Calculated properties

Q: What does r2SCAN+U give for monoclinic Cd<sub>3</sub>Mn<sub>2</sub>O<sub>5</sub> in C2/m?
A: The unit-cell volume (20 atoms) is 245.0 Å³.

Task: estimate the DFT (PBE) result for Mg2Ge2As3P in C2.
Answer: unit-cell volume 396.3 Å³ and number of formula units Z 2

Task: estimate the SevenNet-0 (machine-learned potential) result for monoclinic HfO<sub>2</sub> in C2/m.
Answer: unit-cell volume 353.1 Å³ and number of formula units Z 8

Q: What does DFT (r2SCAN) give for monoclinic Sr<sub>3</sub>(SeO<sub>3</sub>)<sub>2</sub>Cl<sub>2</sub> in C2?
A: The unit-cell volume (26 atoms) is 488.3 Å³.

Task: estimate the DFT (r2SCAN) result for ThP in Fm-3m.
Answer: unit-cell volume 202.1 Å³ and number of atoms in the cell 8

Q: What does r2SCAN+rVV10 give for monoclinic LaIn<sub>3</sub>S<sub>6</sub> in P2<sub>1</sub>/m?
A: The unit-cell volume is 446.0 Å³ and the number of formula units Z is 2.

Task: estimate the DFT (r2SCAN) result for tetragonal Ta<sub>2</sub>B in I4/mcm.
Answer: unit-cell volume (Z = 4) 163.4 Å³

Q: What does DFT (PBE) give for tetragonal ordered Hf<sub>0.5</sub>Ti<sub>0.5</sub>O<sub>2</sub> in I4<sub>1</sub>/amd?
A: The unit-cell volume (24 atoms) is 246.1 Å³.

Q: What does PET-MAD-S 1.6 (machine-learned potential) give for monoclinic Tl<sub>2</sub>Y<sub>2</sub>S<sub>3</sub>O in Pm?
A: The unit-cell volume is 197.7 Å³, the number of atoms in the cell is 8 and the volume per atom is 24.71 Å³.

Q: What does SCAN+rVV10 give for trigonal VHfS<sub>3</sub>Se in P3m1?
A: The unit-cell volume (6 atoms) is 125.1 Å³.

Task: estimate the DFT (PBE) result for tetragonal ordered GeHf<sub>0.5</sub>Ti<sub>0.5</sub>O<sub>3</sub> in P4/mmm.
Answer: unit-cell volume 127.9 Å³, number of atoms in the cell 10 and volume per atom 12.79 Å³

Task: estimate the hybrid DFT (HSE06) result for trigonal BaGaBi in P3m1.
Answer: unit-cell volume (Z = 1) 101.9 Å³ and volume per atom 33.98 Å³